DFT results

At the DFT (r2SCAN) level, Sr3Si4 (C2/c) shows a magnetic moment per atom of 0.00 μB per atom. According to r2SCAN+rVV10, NaGeSbO$_5$ (C2/c) has a magnetic moment per atom of 0.00 μB per atom. At the DFT (r2SCAN) level, CoRh3 (Pm-3m) shows a magnetic moment per atom of 0.94 μB per atom. At the DFT (r2SCAN) level, Ba$_8$Al$_{10}$O$_5$(BO$_3$)$_{12}$ (P-1) shows a magnetic moment per atom of 0.00 μB per atom. At the DFT (r2SCAN) level, Sc5Ge2 (R-3m) shows a magnetic moment per atom of 0.66 μB per atom. At the r2SCAN0 level, LiGaMn$_2$O$_6$ (R3) (ferromagnetically ordered) shows a magnetic moment per atom of 0.60 μB per atom. At the DFT (PBEsol) level, Mn$_2$FeCoO$_4$ (I-4) (remark: not the ground state) shows a magnetic moment per atom of 1.84 μB per atom. According to DFT (r2SCAN), Sc$_2$IrIn (Fm-3m) has a magnetic moment per atom of 0.00 μB per atom. At the r2SCAN+U level, KSrPuBr$_6$ (P-31c) shows a magnetic moment per atom of 0.56 μB per atom. According to DFT (r2SCAN), Ca2ZnP2 (Cmc21) has a magnetic moment per atom of 0.00 μB per atom. According to TM, Mg$_2$NiO$_3$ (Immm) has a magnetic moment per atom of 0.00 μB per atom. According to DFT (r2SCAN), LaCo$_2$Ga$_2$B (P4/mmm) has a magnetic moment per atom of 0.30 μB per atom.